Calculated properties

| Formula | Space group | Method | Result |
|---|---|---|---|
| C12H8Br2CuN4 | P-1 | rVV10 | unit-cell volume 321.7 Å³; number of atoms in the cell 27 |
| Co3O2(TeO3) | P-1 | r2SCAN+U+rVV10 | cell volume (Z = 8) 842.4 Å³; volume per atom 11.70 Å³ |
| BaMgGa3 | F222 | r2SCAN meta-GGA | unit cell volume 473.6 Å³; number of formula units Z 4 |
| La2CuSbS5 | Ima2 | HSE06 hybrid DFT | unit cell volume (Z = 4) 773.8 Å³; volume per atom 21.49 Å³ |
| Mg2Sn5Se12 | P2/m | r2SCAN meta-GGA | volume of the conventional unit cell (Z = 1) 506.5 Å³ |
| α-GaN | - | DFT (PBEsol) | volume of the unit cell 45.44 Å³; number of formula units Z 2 |
| Ti6CO2 | P-31m | MACE-MPA-0 (machine-learned potential) | unit-cell volume (9 atoms) 111.2 Å³ |
| Rb2SrSnS4 | I-42m | PBEsol+D3 | unit cell volume (Z = 2) 441.1 Å³; volume per atom 27.57 Å³ |
| Ti3Cu4SiGe | P-62m | r2SCAN meta-GGA | unit cell volume 248.0 Å³; number of formula units Z 2 |
| GaBP2 | P3m1 | DFT (PBEsol) | unit-cell volume 124.6 Å³; number of formula units Z 2 |
| TaRu5 | Cmmm | r2SCAN meta-GGA | unit-cell volume 171.1 Å³; number of formula units Z 2 |
| sanmartinite (ZnWO4) | - | optB88-vdW | volume of the conventional unit cell 134.8 Å³; number of formula units Z 2 |